{"formula": "titanium tungsten boride TiWB", "sg": "Cmcm", "xc": "DFT-r2SCAN", "average Ti Bader charge [e]": 1.45, "average W Bader charge [e]": -0.33, "average B Bader charge [e]": -1.12}
{"formula": "lead palladium neptunium selenide PbPdNpSe3", "sg": "P21/m", "xc": "r2SCAN+rVV10", "average Pb Bader charge [e]": 0.99, "average Pd Bader charge [e]": -0.09, "average Np Bader charge [e]": 1.80, "average Se Bader charge [e]": -0.90}
{"formula": "cesium potassium chromium bromide Cs3KCr2Br9", "sg": "P-3m1", "xc": "r2SCAN+U+rVV10", "average Cs Bader charge [e]": 0.86, "average K Bader charge [e]": 0.81, "average Cr Bader charge [e]": 1.41, "average Br Bader charge [e]": -0.69}
{"formula": "intermetallic NbV3Mo2", "sg": "P4/mmm", "xc": "DFT-r2SCAN", "average Nb Bader charge [e]": -0.07, "average V Bader charge [e]": 0.49, "average Mo Bader charge [e]": -0.70}
{"formula": "actinium iron chromium oxide Ac2FeCrO6", "sg": "P4/mmm", "xc": "r2SCAN+U", "average Fe Bader charge [e]": 1.90, "average Cr Bader charge [e]": 1.85, "average Ac Bader charge [e]": 2.28, "average O Bader charge [e]": -1.38}
{"formula": "C7H9FN2O2", "sg": "P-1", "xc": "r2SCAN+rVV10", "average C Bader charge [e]": 0.69, "average H Bader charge [e]": 0.10, "average O Bader charge [e]": -1.20, "average N Bader charge [e]": -1.32, "average F Bader charge [e]": -0.69}
{"formula": "lithium silver plutonium chloride Li2AgPuCl6", "sg": "R3", "xc": "r2SCAN+U", "average Li Bader charge [e]": 0.92, "average Ag Bader charge [e]": 0.65, "average Pu Bader charge [e]": 2.07, "average Cl Bader charge [e]": -0.76}
{"formula": "rubidium neptunium tin selenide Rb2Np2SnSe6", "sg": "C2/m", "xc": "r2SCAN+rVV10", "average Rb Bader charge [e]": 0.81, "average Np Bader charge [e]": 1.91, "average Sn Bader charge [e]": 0.96, "average Se Bader charge [e]": -1.07}
{"formula": "Br1 Ca1 Te1 Tl1", "sg": "R3m", "xc": "r2SCAN+rVV10", "average Tl Bader charge [e]": 0.47, "average Ca Bader charge [e]": 1.51, "average Te Bader charge [e]": -1.15, "average Br Bader charge [e]": -0.82}
{"formula": "yttrium palladium phosphide Y2Pd6P3", "sg": "P-62m", "xc": "DFT-r2SCAN", "average Y Bader charge [e]": 1.84, "average Pd Bader charge [e]": -0.37, "average P Bader charge [e]": -0.48}
{"formula": "intermetallic Sc4Cu2AgGa", "sg": "R-3m", "xc": "DFT-r2SCAN", "average Sc Bader charge [e]": 1.50, "average Cu Bader charge [e]": -1.36, "average Ag Bader charge [e]": -1.63, "average Ga Bader charge [e]": -1.65}
{"formula": "Eu5Si3H", "sg": "I422", "xc": "DFT-r2SCAN", "average Eu Bader charge [e]": 1.22, "average Si Bader charge [e]": -1.78, "average H Bader charge [e]": -0.76}
{"formula": "intermetallic ZrNi2", "sg": "Fd-3m", "xc": "DFT-r2SCAN", "average Zr Bader charge [e]": 1.43, "average Ni Bader charge [e]": -0.72}
{"formula": "intermetallic LaZr", "sg": "Pbcm", "xc": "DFT-r2SCAN", "average La Bader charge [e]": 0.43, "average Zr Bader charge [e]": -0.43}
{"formula": "HfPt6Cu", "sg": "P4/mmm", "xc": "DFT-r2SCAN", "average Hf Bader charge [e]": 2.01, "average Pt Bader charge [e]": -0.41, "average Cu Bader charge [e]": 0.45}
{"formula": "barium chromium sulfide BaCrS2", "sg": "P4/nmm", "xc": "DFT-r2SCAN", "average Ba Bader charge [e]": 1.49, "average Cr Bader charge [e]": 1.13, "average S Bader charge [e]": -1.31}
{"formula": "Cu2FeV3(PO4)6", "sg": "P1", "xc": "r2SCAN+U", "average Cu Bader charge [e]": 1.18, "average Fe Bader charge [e]": 2.08, "average V Bader charge [e]": 2.32, "average P Bader charge [e]": 3.90, "average O Bader charge [e]": -1.45}
{"formula": "strontium terbium sulfide SrTb2S4", "sg": "Pnma", "xc": "DFT-r2SCAN", "average Sr Bader charge [e]": 1.56, "average Tb Bader charge [e]": 1.97, "average S Bader charge [e]": -1.38}
{"formula": "intermetallic Sc5Au4In", "sg": "P4/mmm", "xc": "DFT-r2SCAN", "average Sc Bader charge [e]": 1.60, "average Au Bader charge [e]": -1.70, "average In Bader charge [e]": -1.24}
{"formula": "cesium thorium oxide Cs4ThO4", "sg": "C2/m", "xc": "r2SCAN+rVV10", "average Cs Bader charge [e]": 0.75, "average Th Bader charge [e]": 2.63, "average O Bader charge [e]": -1.41}
{"formula": "Cs1 P2 S7 Y1", "sg": "P21/c", "xc": "r2SCAN+rVV10", "average Cs Bader charge [e]": 0.84, "average Y Bader charge [e]": 2.05, "average P Bader charge [e]": 1.65, "average S Bader charge [e]": -0.88}
{"formula": "zirconium (Zr)", "sg": "Ibam", "xc": "DFT-r2SCAN", "average Zr Bader charge [e]": 0.00}
{"formula": "As2 Mn3 O2 Sr2", "sg": "I4/mmm", "xc": "DFT-r2SCAN", "average Sr Bader charge [e]": 1.51, "average Mn Bader charge [e]": 0.94, "average As Bader charge [e]": -1.50, "average O Bader charge [e]": -1.43}
{"formula": "LaRuIr2Al4", "sg": "R-3m", "xc": "DFT-r2SCAN", "average La Bader charge [e]": 1.45, "average Ru Bader charge [e]": -1.99, "average Ir Bader charge [e]": -3.29, "average Al Bader charge [e]": 1.78}